Simulation summary

Pt2ScSn2 (space group P21/m) was studied in r2SCAN, where its DOS at the Fermi level equals 0.36 per eV per atom.

Within HSE06, Cu4S8Si5 (space group I-4m2) is found to have a calculated bandgap energy of 3.2 eV.

As4BiSb3Se4 (space group Cm) was studied in r²SCAN0 (remark: doubtful: it includes the strain energy of another functional's geometry), where its E_mix (ref. BiAsSe and SbAsSe, both C2/m) equals 1.946 meV/atom.

Within r2SCAN, As4Pd6Y (space group P-6m2) is found to have an imaginary part of the interband dielectric function at 3 eV of 11 and an imaginary part of the interband dielectric function at 5 eV of 7.2.

Within r2SCAN, GeMgPt5 (space group P4/mmm) is found to have a cell volume per atom of 16 Å³/atom.

LaRh2Zn3 (space group P6/mmm) was studied in r2SCAN, where its lightness in the CIE L*a*b* color space equals 80, its a* value equals 1, its b* equals 4 and its chroma C* equals 4.

PbTiO3/BaTiO3 on PbTiO3(001) was studied in a dielectric-dependent hybrid with spin–orbit coupling, where its VBM of PbTiO3 relative to BaTiO3 equals 0.841 eV, its calculated bandgap of PbTiO3 equals 2.47 eV and its calculated bandgap of BaTiO3 equals 3.20 eV.

AgBaF5 (space group P-1) was studied in r2SCAN, where its elastic stiffness constant C45 equals -2.4 GPa, its elastic stiffness constant C46 equals -1.9 GPa and its elastic stiffness constant C56 equals 5.3 GPa.

Ca2O8SnTi2 (space group C2/m) was studied in r2SCAN, where its effective mass of holes in the b direction equals 2.2 m_0, its hole mass m_h at 23 degrees from [101] equals 6.5 m_0 and its hole mass m_h at 19 degrees from [10−1] equals 8.2 m_0.

C15H9BrN2O (space group P-1) was studied in r²SCAN+rVV10, where its per-atom electron population of the occupied C(2p) states equals 2.7, its carbon 2p band centre (filled states only, valence band top at zero) equals -4.82 eV, its per-atom electron population of the occupied H(1s) states equals 0.7, its hydrogen 1s band centre (filled states only, valence band top at zero) equals -5.77 eV, its per-atom electron population of the occupied O(2p) states equals 4.6 and its oxygen 2p band centre (filled states only, valence band top at zero) equals -2.99 eV.

Ca2Mn(AsO4)2·2H2O (space group P-1) was studied in HSE06, where its calculated E_g (direct) equals 4.25 eV.

AlBiBrS4Sb (space group Cm) (biaxially strained by -0.8% in the (001) plane) was studied in rVV10, where its lowest zone-center optical phonon frequency (negative if imaginary) equals 50.64 cm-1.